Computed values

orthorhombic Ba4OS3 (Pmm2)
functional: r2SCAN+rVV10
mean Ba Bader volume: 27.7 Å³
mean O Bader volume: 22.7 Å³
mean S Bader volume: 35.9 Å³

hexagonal CsI3V (P63/mmc)
functional: r2SCAN+U+rVV10
mean Cs Bader volume: 40.2 Å³
mean V Bader volume: 13.0 Å³
mean I Bader volume: 46.5 Å³

orthorhombic AlGeTm (Cmcm)
functional: DFT (r2SCAN)
mean Tm Bader volume: 16.1 Å³
mean Al Bader volume: 14.5 Å³
mean Ge Bader volume: 27.7 Å³

hexagonal CoHf6Zn2 (P-62m)
functional: DFT (r2SCAN)
mean Hf Bader volume: 18.2 Å³
mean Co Bader volume: 19.6 Å³
mean Zn Bader volume: 21.3 Å³

Zn4MnSe4S (Imm2)
functional: DFT (r2SCAN)
mean Zn Bader volume: 14.4 Å³
mean Mn Bader volume: 14.7 Å³
mean Se Bader volume: 31.1 Å³
mean S Bader volume: 28.2 Å³

cubic Co2SiZn3 (Fd-3m)
functional: DFT (r2SCAN)
mean Co Bader volume: 12.0 Å³
mean Zn Bader volume: 12.8 Å³
mean Si Bader volume: 11.1 Å³

trigonal CrF6InV (P312)
functional: r2SCAN+U
mean In Bader volume: 30.9 Å³
mean Cr Bader volume: 7.6 Å³
mean V Bader volume: 10.9 Å³
mean F Bader volume: 15.5 Å³

monoclinic C2H4N12 (P21/c)
functional: r2SCAN+rVV10
mean C Bader volume: 5.2 Å³
mean H Bader volume: 3.0 Å³
mean N Bader volume: 13.0 Å³